DFT results

- C6 Ta1 Ti5 (space group #12): r²SCAN Cv (T = 50 K) 12 J/(mol K), Cv (T = 100 K) 56 J/(mol K), Cv (T = 200 K) 148 J/(mol K), Cv (T = 298 K) 206 J/(mol K), Cv (T = 600 K) 270 J/(mol K), Cv (T = 1000 K) 288 J/(mol K)
- In2 Y1 (space group #65): r²SCAN energy above the convex hull 17 meV atom⁻¹, cohesive energy per atom 3.55 eV per atom, Fermi-level density of states 0.44 per eV per atom, bare electronic specific heat coefficient γ 3.15 mJ/(mol K²), density ρ 6.95 g cm⁻³
- TaTcIrAl (space group P-43m): PBEsol+DMFT γ_el 2.636 mJ/(mol K²)
- V3B4 (space group C2/m): PBEsol+DMFT γ_el 7.854 mJ/(mol K²)